DFT results

ZrPd2Au6 (C2/m) by r2SCAN → unit cell volume 310.3 Å³, number of atoms in the cell 18
InZnCdOF5 (Cmm2) by r²SCAN+rVV10 → unit cell volume (Z = 4) 477.7 Å³, volume per atom 13.27 Å³